First-principles data

formula; space group; functional; result
LiScPtSn; F-43m; LDA; "unit cell volume 260.6 Å³; number of atoms in the cell 16"
AsN; Cmc21; LDA; "volume of the unit cell 108.1 Å³; number of formula units Z 4"
ScAl35N36; P3m1; r2SCAN; "cell volume 756.0 Å³; number of atoms in the cell 72"
Y3In3Si; Imm2; r2SCAN; "volume of the conventional unit cell 363.5 Å³; number of formula units Z 2"
SnGeSi4; P3m1; PET-MAD-S 1.6 (machine-learned potential); unit cell volume (Z = 1) 137.0 Å³
CdInIO6; P-31c; r2SCAN; "volume of the unit cell 234.0 Å³; number of atoms in the cell 18"
carbon bisulfide (CS2); P42/mnm; rVV10; unit cell volume (Z = 2) 153.4 Å³
Pb3CdS2Se2; R-3m; HSE06; "cell volume V (hexagonal axes) 628.6 Å³; number of formula units Z 3; volume per atom 26.19 Å³"
TcP3; Pnma; r2SCAN; "unit-cell volume 246.6 Å³; number of atoms in the cell 16"
Sc2SrSnO6; R3; rigid-ion Morse (force field); cell volume (hexagonal axes, Z = 3) 388.3 Å³
Ag4SbBi; F-43m; PET-OMAD-S (machine-learned potential); volume of the conventional unit cell (24 atoms) 490.5 Å³
Na2MgSe2; Ibam; HSE06; "unit cell volume (20 atoms) 511.8 Å³; volume per atom 25.59 Å³"
fcc elemental lithium; -; MEAM (force field); "unit cell volume (4 atoms) 85.02 Å³; volume per atom 21.25 Å³"
shandite-type Co3Sn2S2; -; rVV10; "unit-cell volume (hexagonal axes) 341.0 Å³; number of formula units Z 3; volume per atom 16.24 Å³"
cadmium indium selenide (CdIn2Se4); I-42m; PBE; "unit-cell volume 418.4 Å³; number of atoms in the cell 14; volume per atom 29.89 Å³"
Sc2RuAl; Fm-3m; r2SCAN; "unit-cell volume 283.1 Å³; number of atoms in the cell 16; volume per atom 17.69 Å³"
TmCuW2O8; P-1; r2SCAN; "unit cell volume 150.6 Å³; number of atoms in the cell 12"
PbB4O7; Pmn21; r2SCANh; "conventional cell volume 204.2 Å³; number of formula units Z 2"
CuAlCl4; I-4; PBEsol; "unit cell volume 295.7 Å³; number of formula units Z 2; volume per atom 24.64 Å³"
C2H9N5O7; P-1; r2SCAN+rVV10; cell volume V (Z = 2) 374.0 Å³
LaCeCu2Ge2; P-6m2; HSE06; "cell volume V 262.0 Å³; number of atoms in the cell 12"
TlTaBr5Cl3; P1; r2SCAN+rVV10; "unit-cell volume 295.9 Å³; number of formula units Z 1; volume per atom 29.59 Å³"
Cu3VTe3Se; R3m; r2SCAN; "cell volume V (hexagonal axes) 594.0 Å³; number of atoms in the cell 24; volume per atom 24.75 Å³"
BiSbSe3; R3m; r2SCAN+rVV10; "unit cell volume (hexagonal axes) 421.3 Å³; number of formula units Z 3"
SrLa2PbO6; R-3; PBEsol+D3; "unit cell volume (hexagonal axes) 494.7 Å³; number of formula units Z 3"
Ca3SiS; Imma; PBEsol; cell volume (20 atoms) 548.3 Å³
InAl3Sb4; P3m1; PBEsol; "unit-cell volume 244.6 Å³; number of formula units Z 1; volume per atom 30.57 Å³"
AgSn; P63/mmc; r2SCAN; "unit cell volume (Z = 2) 92.68 Å³; volume per atom 23.17 Å³"
Cu3Co2O8; R3m; r2SCAN; cell volume V (hexagonal axes, Z = 3) 399.0 Å³
TiTaO4; P2/c; r2SCAN+rVV10; "cell volume V (12 atoms) 133.1 Å³; volume per atom 11.09 Å³"
Rb4KTlCd2Ga2Se8; Pc; HSE06; "conventional cell volume 1188 Å³; number of formula units Z 2"
KMgSbBr5Cl; P1; r2SCAN; unit cell volume (9 atoms) 305.2 Å³